DFT results

Task: estimate the optB88-vdW result for Pt7AlGe2 (space group I4/mmm, #139).
Answer: near-Fermi-level density of states (DOS, window half-width ≈ 0.4 eV) 0.426 states/eV per atom

Q: What does r2SCAN+rVV10 give for CsAgSrCl4 (space group P21/m)?
A: The me* (DOS) is 0.46 m_0, the effective density of states at the conduction band edge at room temperature is 7.8e+18 per cm³, the energy separation between the two lowest conduction bands is 1.17 eV, the mh* is 2.2 m_0, the hole DOS effective mass is 5.4 m_0 and the effective valence band density of states (300 K) is 3.1e+20 per cm³.

Q: What does WC give for Fe4AlSi3 (space group P4/mmm, #123) ((100) biaxial strain, ε = -2.4%)?
A: The calculated E_gap is 0.00 eV.

Q: What does r2SCAN+U give for MnGaNbO6 (space group P42nm)?
A: The mean atomic volume is 10.3 Å^3/atom.

Q: What does PBEsol give for ZrNbC2 (space group P-3m1, #164) (remark: without LO-TO splitting)?
A: The highest-frequency Γ mode without LO–TO splitting is 684 cm^-1.

Q: What does r2SCAN give for Y2Pt3PdAl2 (space group P3m1) (-0.5% uniaxial strain along [0001])?
A: The lattice constant a is 4.323 angstrom, the unit-cell parameter c is 9.208 angstrom, the crystal density is 10.29 g/cm^3, the average nearest-neighbor distance is 2.682 angstrom, the smallest first-neighbour distance of palladium is 2.628 angstrom and the longest Pd bond length in the first coordination shell is 3.077 angstrom.

Task: estimate the HSE06+D3(BJ) result for W2MoS2Se4 (space group P3m1, #156) (remark: doubtful: it includes the strain energy of another functional's geometry).
Answer: formation energy per atom -0.75 eV per atom

Q: What does r2SCAN give for MnFe (space group P-3m1, #164)?
A: The volume-normalized absorption cross section of a small nanosphere in water (400–700 nm) is 15 μm²/μm³ and the volume-normalized absorption cross section of a small nanosphere in water (700–1350 nm) is 5.3 μm²/μm³.

Q: What does r2SCAN give for Mg8Ag6Zn (space group R-3, #148)?
A: The mean atomic volume is 20.3 Å^3/atom.

Q: What does r2SCAN+rVV10 give for Ti3AlC(100) on top of Ca2Ge(100) (remark: this method failed a lab check: work of separation)?
A: The W_sep is 1.58 J/m².

Task: estimate the r2SCAN result for Ca3AlAs3 (space group Pnma).
Answer: bulk modulus B 50 GPa

Q: What does r2SCAN give for Pd4Pt5Sn4 (space group I4/m, #87)?
A: The ρλ figure of merit along the worst transport axis is 20.0 ×10⁻¹⁶ Ω m².